First-principles data

HSE06 predicts that a substitutionally disordered alloy of (ScxIn1−x)2Si2O7 (x = 0.75) (C2/m) has a calculated band-gap energy of 5.98 eV.
HSE06 predicts that Sr2Zn3O5 (Immm) has a calculated band-gap energy of 2.00 eV.
HSE06 predicts that YMoB4 (Pbam) has a calculated band-gap energy of 0.52 eV. Measurements on it find a band gap of 0.28 eV (resistivity vs temperature).
HSE06 gives CrPt5 (Pm) (on the lattice of CrAu5) a calculated band-gap energy of 0.00 eV.
PBEsol+SOC predicts that Y3Pt2Zn (P4/mmm) (on the lattice of Y3Co2Zn) has a calculated band-gap energy of 0.00 eV.
HSE06 predicts that MgHg3Se4 (R3m) has a calculated band-gap energy of 0.38 eV.
HSE06 gives BaLaCuSe3 (P2_1/m) a calculated band-gap energy of 1.66 eV.
AM05 gives Sb6O8S (R-3) a calculated band-gap energy of 1.88 eV.
r2SCAN predicts that Ni2CuGa2 (P4/mbm) has a calculated band-gap energy of 0.00 eV.
EV93 predicts that Sc4CoAg3 (P4/mmm) (+1.2% uniaxial strain along [001]) has a calculated band-gap energy of 0.00 eV.
r2SCAN gives LaPt2SbAs (P4/nmm) a calculated band-gap energy of 0.00 eV.
HSE06 gives Cu2MoI6 (R-3) a calculated band-gap energy of 0.00 eV.
DD-r²SCANH with spin-orbit coupling gives Tl2Ba2Mg11Sb2F34 (P-1) a calculated band-gap energy of 8.29 eV.
HSE06 predicts that ZrIr2Li (P4/mmm) has a calculated band-gap energy of 0.00 eV.
B3PW91 gives Ga2AlBAs4 (P-42m) a calculated band-gap energy of 1.56 eV.
PBEsol predicts that PbSnTeSe (P2_1/m) (+3.6% shear strain between [100] and [010]) has a calculated band-gap energy of 0.00 eV.